Simulation summary

Compound	Space group	Method	Result
Ca$_{3}$IrO$_{6}$ (calcium iridium oxide)	P2$_{1}$/c	DFT-r2SCAN	elastic constant (C46) 6.2 GPa
Sc3CuC2	P63/mmc	DFT-r2SCAN	elastic constant (C11) 199 GPa; elastic constant (C12) 71.6 GPa; elastic constant (C13) 51.3 GPa; elastic constant (C33) 140 GPa; elastic constant (C44) 42.0 GPa
Li$_{3}$YSe$_{3}$ (lithium yttrium selenide)	R$\bar{3}$	DFT-r2SCAN	elastic constant (C11) 73.1 GPa; elastic constant (C12) 23.3 GPa; elastic constant (C13) 24.6 GPa; elastic constant (C33) 78.0 GPa; elastic constant (C44) 29.8 GPa; elastic constant (C14) 0.8 GPa
Mn$_{4}$PdS$_{8}$ (manganese palladium sulfide)	C2/m	DFT-r2SCAN	elastic constant (C44) 22.6 GPa; elastic constant (C55) 13.5 GPa; elastic constant (C66) 43.7 GPa; elastic constant (C15) 4.9 GPa; elastic constant (C25) -4.6 GPa; elastic constant (C35) 3.8 GPa
SmIrIn2	Cmcm	DFT-r2SCAN	elastic constant (C11) 147 GPa; elastic constant (C12) 79.1 GPa; elastic constant (C13) 99.0 GPa; elastic constant (C22) 138 GPa; elastic constant (C23) 75.3 GPa; elastic constant (C33) 116 GPa
V-Mn-Ru compound V$_{6}$MnRu	Amm2	DFT-r2SCAN	elastic constant (C55) 122 GPa
Fe-Rh-Ir compound Fe$_{2}$Rh$_{4}$Ir$_{3}$	C2/m	DFT-r2SCAN	elastic constant (C11) 493 GPa; elastic constant (C12) 209 GPa; elastic constant (C13) 147 GPa; elastic constant (C22) 400 GPa; elastic constant (C23) 217 GPa; elastic constant (C33) 457 GPa
CdAlCl$_{4}$ (cadmium aluminum chloride)	P$\bar{1}$	r2SCAN+rVV10	elastic constant (C44) 4.7 GPa; elastic constant (C55) 4.4 GPa; elastic constant (C66) 7.4 GPa; elastic constant (C14) 0.1 GPa; elastic constant (C15) -2.0 GPa; elastic constant (C16) 0.2 GPa
Sr-Zr-Pd compound SrZrPd$_{2}$	P4/mmm	DFT-r2SCAN	elastic constant (C11) 130 GPa; elastic constant (C12) 65.8 GPa; elastic constant (C13) 45.8 GPa; elastic constant (C33) 130 GPa; elastic constant (C44) 22.3 GPa; elastic constant (C66) 36.8 GPa
HfZr3Al8	R3m	DFT-r2SCAN	elastic constant (C11) 262 GPa; elastic constant (C12) 52.2 GPa; elastic constant (C13) 56.1 GPa; elastic constant (C33) 260 GPa; elastic constant (C44) 108 GPa; elastic constant (C14) 4.9 GPa
TiFe2Ir	F-43m	DFT-r2SCAN	elastic constant (C11) 280 GPa; elastic constant (C12) 160 GPa; elastic constant (C44) 104 GPa
Ca$_{2}$Ir$_{5}$B$_{4}$ (calcium iridium boride)	Fmmm	DFT-r2SCAN	elastic constant (C11) 415 GPa; elastic constant (C12) 99.9 GPa; elastic constant (C13) 111 GPa; elastic constant (C22) 301 GPa; elastic constant (C23) 140 GPa; elastic constant (C33) 428 GPa